Formula, Space group, Theory, Result
RuCo2NiSi8, P2/m, DFT (PBE), unit cell volume (Z = 1) 162.1 Å³
rutile-type zirconium(IV) oxide, "P4₂/mnm, tetragonal", SevenNet-l3i5 (machine-learned potential), unit cell volume 79.99 Å³; number of formula units Z 2
SnZrF₆, "P2/c, monoclinic", r2SCAN+rVV10, unit cell volume (Z = 2) 214.9 Å³
LaTaO4, P-4m2, PET-OMat-S (machine-learned potential), unit cell volume 76.38 Å³; number of formula units Z 1
TlRbLi2TeSe, Pm, PET-OMat-S (machine-learned potential), unit cell volume (Z = 4) 697.6 Å³
rubidium calcium fluorocarbonate, "P-62m, hexagonal", DFT (r2SCAN), unit cell volume 322.3 Å³; number of formula units Z 3; volume per atom 15.35 Å³
C15 yttrium dialuminide, -, hybrid DFT (HSE06), unit cell volume (24 atoms) 487.7 Å³; volume per atom 20.32 Å³
D022-Ga₃Ti, "I4/mmm, tetragonal", optB88-vdW, unit cell volume 129.4 Å³; number of atoms in the cell 8